Calculated properties

## CsHSeO4 (P2_1/c), hole-type charge carriers
HSE06 with spin–orbit coupling results
remark: The holes are so heavy that they may hop rather than move in bands, which the calculation assumes
thermopower S with 1e+18 carriers/cm³ at room temperature: 772 μV/K
thermopower S with 1e+19 carriers/cm³ at room temperature: 574 μV/K
thermopower S with 1e+20 carriers/cm³ at room temperature: 375 μV/K
thermopower S with 1e+21 carriers/cm³ at room temperature: 179 μV/K

## Li2MnCl5 (Cm)
r2SCAN+U results
mean-field transition temperature T_MF: 36 K
Weiss temperature: -33 K